LiAgO2 [P4/mbm]; r2SCAN meta-GGA; mass per unit volume: 5.36 g/cc; E_hull (compound itself excluded from the hull): 81 meV atom⁻¹; crystal binding energy relative to isolated atoms: 3.34 eV/atom